First-principles data

Formula	Symmetry	Functional	Unit cell volume (hexagonal axes) [Å³]	Number of atoms in the cell	Volume per atom [Å³]
RbUO2(NO3)3	R-3c	r²SCAN	1450	96	15.10